Task: estimate the r2SCAN meta-GGA result for CaBi2ZrO6 [R3] (remark: signs depend on the cell's orientation).
Answer: electrooptic constant r33 -12.9 pm/V, electrooptic constant r13 -11.4 pm/V, electrooptic constant r51 -9.53 pm/V, electrooptic constant r22 -6.43 pm/V, electrooptic constant r41 -4.13 pm/V and electrooptic constant r11 -3.70 pm/V

Task: estimate the r²SCAN+rVV10 result for SrAc2S4 [I-42d].
Answer: n-type DOS effective mass 0.60 m_e, effective conduction band density of states (300 K) 1.2e+19 per cm³, splitting between the lowest and second-lowest conduction bands 0.03 eV, effective mass (holes) 1.1 m_e, hole density-of-states effective mass 2.0 m_e and valence-band effective DOS at 300 K 7.1e+19 per cm³

Q: What does r²SCAN+rVV10 give for CsTlPaCl6 [P-31c]?
A: The effective mass of electrons in the (001) plane is 13 m_e and the conduction-band effective mass along c is 5.2 m_e.

Task: estimate the r²SCAN with HSE06 band edges result for Al on Zr's site in Ca2Zr3O8 [C2/m] (site 2a at 0 0 0, in the growth that favours it most) (remark: further charges may be stable).
Answer: formation energy (charge +1, Fermi level at VBM) 0.90 eV, formation energy (charge 0, Fermi level at VBM) 1.76 eV and formation energy (charge -1, Fermi level at VBM) 3.29 eV

Task: estimate the r²SCAN+rVV10 result for Sr6Pd2Cu [C2/m].
Answer: bare Drude plasma energy 3.01 eV, lowest bare plasma energy over all polarisations 2.66 eV, lowest plasmon excitation energy 4.48 eV, width of the transparent region above the plasmon frequency 0.00 eV, plasmonic quality factor −ε1/ε2 at 633 nm 1.1 and solar absorptance αs (opaque) 41 %

Q: What does r²SCAN+rVV10 give for K3Bi3SnTe8 [R-3m]?
A: The Vzz(K) is -1.20 ×10²¹ V/m², the asymmetry parameter of the electric field gradient at K is 0.05, the absolute value of the nuclear quadrupole coupling constant of potassium is 1.75 MHz, the highest K NQR frequency is 0.875 MHz, the Vzz(Bi) is 3.40 ×10²¹ V/m² and the asymmetry parameter of the electric field gradient at Bi is 0.97.

Task: estimate the r²SCAN+U result for Ac2NiCoO6 [R-3].
Answer: on-site magnetic moment m_Ni 1.53 μ_B, on-site magnetic moment m_Co 1.53 μ_B and on-site magnetic moment m_O -0.04 μ_B

Q: What does HSE06 hybrid DFT give for AgVF5 [C2/c]?
A: The maximum absolute local magnetic moment on V (atomic-sphere integration) is 0.77 μ_B.

Q: What does r2SCAN meta-GGA give for zircon-type ScAsO4?
A: The ρ_calc is 4.41 g/cc, the E_hull (compound itself excluded from the hull) is -113 meV atom⁻¹ and the cohesive energy is 5.48 eV/atom.

Q: What does PET-MAD-S 1.6 (machine-learned potential) give for Mg2AsCl [P4/mmm] (remark: without LO-TO splitting)?
A: The maximum zone-center phonon frequency (no LO-TO splitting) is 313 cm^-1.

Q: What does r²SCAN+rVV10 give for a film of PtSi (011) on Bi2O2Te (112)?
A: The closest atomic contact across the interface is 1.65 Å.

Q: What does r²SCAN+D3(BJ) give for Si2C3 [Imma]?
A: The near-Fermi-level density of states (DOS, window half-width ≈ 0.2 eV) is 0.208 states/eV per atom.